Computed values

formula & space group & system & functional & remark & result \\
\hline
tetragonal Ga$_3$Ge & P4/mmm, No. 123 & - & r²SCAN & - & reflectance (450 nm) 91 %; reflectance (550 nm) 88 %; reflectance (633 nm) 89 %; reflectance (650 nm) 90 % \\
Ag2HgSnSe4 & Pmn21 & dilute C solute on Se's site & r²SCAN+rVV10 & - & heat of solution at saturation 4.11 eV; change of volume -32.3 Å³ per solute atom \\
La3ZnAl2 & P-3m1 & - & r²SCAN & - & absorption of a small sphere in water (400 to 700 nm) 14 μm²/μm³; absorption of a small sphere in water (700 to 1350 nm) 3.7 μm²/μm³ \\
tetragonal NbGaMnO$_6$ & P4$_2$nm, No. 102 & at 300 K & r²SCAN+U & - & lattice thermal conductivity 8.8 W/(m K); isotopically pure lattice thermal conductivity 8.8 W/(m K); lattice thermal conductivity in 100 nm grains 6.0 W/(m K); lattice thermal diffusivity 3.0 mm²/s; isochoric heat capacity 2.95 MJ/(m³ K); heat capacity weighted anharmonic linewidth percent of frequency 2.3 \\
trigonal Mg$_2$Cd$_2$Se$_3$Te & P3m1, No. 156 & - & PBE0 & - & calculated smallest direct gap 2.011 eV; median energy of the optical transitions 6.799 eV \\
monoclinic Ni$_7$Zr$_2$ & C2/m, No. 12 & - & r²SCAN & - & elastic constant (C11) 326 GPa; elastic constant (C12) 153 GPa; elastic constant (C13) 117 GPa; elastic constant (C22) 318 GPa; elastic constant (C23) 124 GPa; elastic constant (C33) 343 GPa \\
cubic Au$_3$LaB & Pm-3m, No. 221 & - & PET-OMAD-S (machine-learned potential) & - & volume 19 Å³/atom \\
Ti2Co5GaB2 & P4/mbm & - & r²SCAN & - & nearest neighbours (Co–B) 2.03 Å; nearest neighbours (Co–Ga) 2.44 Å; nearest neighbours (Ti–B) 2.44 Å \\
Na3Nd2SbSe6 & C2/m & - & r²SCAN+rVV10 & 4f levels left out & energy above hull 9 meV/atom; density 5.00 g/cm³; formation energy with spin-orbit coupling -1.541 eV/atom \\
tetragonal Pt$_2$PdMn & P4/mmm, No. 123 & - & r²SCAN + SOC & - & magnetic anisotropy constant 6.37 MJ/m³; magnetic anisotropy energy 2.4 meV per magnetic atom \\
monoclinic PtY$_2$CaO$_6$ & P2$_1$/c, No. 14 & - & r²SCAN & - & energy above hull 67 meV/atom; cohesive energy 6.09 eV/atom; density 6.68 g/cm³; formation energy with spin-orbit coupling -2.791 eV/atom \\
monoclinic ZrMg$_5$ & C2/m, No. 12 & - & r²SCAN & - & states at the Fermi level 0.47 per eV per atom \\